Crystal, Space group, Functional, Mean atoms-in-molecules (AIM) basin volume for Th [Å³], Mean atoms-in-molecules (AIM) basin volume for Co [Å³], Mean atoms-in-molecules (AIM) basin volume for Tl [Å³]
Th6CoTl2, P-62m, r2SCAN, 29.2, 20.0, 31.3